{"formula": "CuCrRuO6", "sg": "Cc, No. 9", "xc": "r²SCAN+U", "average volume per atom [Å^3/atom]": 10}
{"formula": "PuRh3", "sg": "Pm-3m, No. 221", "case": "(110) in-plane biaxial strain of +2%", "xc": "MS-B86bl", "density of states within about 0.2 eV of the Fermi energy [states/eV per atom]": 4.408, "average band velocity magnitude at EF [10⁵ m/s]": 0.972, "elastic strain energy [meV atom⁻¹]": 13.24, "average in-plane stress (tensile positive) [GPa]": 6.735}
{"formula": "Ba2Ir3CuSn4", "sg": "P-4m2, No. 115", "xc": "r2SCAN", "width of the photon-energy range with hyperbolic dispersion [eV]": 0.00, "mean imaginary part of the interband dielectric function from 800 to 2500 nm": 36}
{"formula": "MgTiW(PO4)3", "sg": "Cc", "xc": "r²SCAN+U", "net magnetization [μ_B/atom]": 0.1}
{"formula": "CsTaAs2O8", "sg": "C2/m, No. 12", "case": "(010) in-plane biaxial strain of +1%", "xc": "HSE06", "electron band mass [m_0]": 1.07}
{"formula": "ScPaS4", "sg": "C2/m, No. 12", "xc": "r²SCAN with spin–orbit coupling", "band gap Eg including spin-orbit coupling (r2SCAN) [eV]": 1.38}
{"formula": "MgO", "sg": "Ibam", "xc": "r2SCAN", "electron band mass [m_0]": 0.42}
{"formula": "Ba2TaMoN5", "sg": "Cmc21, No. 36", "case": "T/K = 300", "xc": "r2SCAN", "cubic anharmonicity of the forces at classical thermal amplitudes as a percentage of the harmonic term": 15, "four-phonon scattering as a percentage of all scattering of heat-carrying phonons": 7, "percentage contribution of tunneling to thermal conductivity": 8}
{"formula": "zinc blende boron nitride", "case": "S_i migration, q = +2, unpaired electrons: 2", "xc": "RPA+ on HSE06's orbitals", "remark": "If the spin changes on the way, to 0 unpaired electrons, the barrier in r2SCAN could be as low as 4.10 eV; If the spin changes on the way, to 0 unpaired electrons, the barrier in HSE06 could be as low as 4.08 eV; The program warned of lost_moment; this method missed its lab check", "migration energy barrier for 3D percolation [eV]": 4.85}
{"formula": "La2Pd4GaSb3", "sg": "P-4m2", "xc": "r2SCAN", "average volume per atom [Å^3/atom]": 22}
{"formula": "an amorphous solid of 80.5% In2O3, 16.5% SnO2, 3.1% ZnO by moles", "xc": "r²SCAN+rVV10", "remark": "a learned potential made the glass; this method failed its lab check; its conductivities tend to be low", "Allen–Feldman thermal conductivity κAF at T = 600 K [W/m-K]": 0.915}
{"formula": "YCuSnSe3", "sg": "P21/m, No. 11", "xc": "r2SCAN", "electron band mass [m_0]": 0.58}
{"formula": "Nb2Ir2InSb", "sg": "I-42d, No. 122", "xc": "r2SCAN", "remark": "signs depend on the cell's orientation", "e14 [C/m²]": 0.97, "e36 [C/m²]": 1.01}
{"formula": "SrRu2Sn2B", "sg": "P4/mmm", "xc": "r2SCAN", "density of states at the Fermi level with spin-orbit coupling [per eV per atom]": 0.33}
{"formula": "CuTiPS5", "sg": "P-1, No. 2", "xc": "r2SCAN", "average volume per atom [Å^3/atom]": 22}
{"formula": "B1 rubidium iodide", "xc": "r²SCAN+rVV10 shifted to the HSE06 gap", "absorption threshold for vertical transitions at α = 10 μm⁻¹ [eV]": 5.79, "direct-transition absorption coefficient α(589 nm) [per μm]": 0.00, "theoretical maximum power conversion efficiency of a 0.5 μm thick solar cell from direct absorption [%]": 0.0}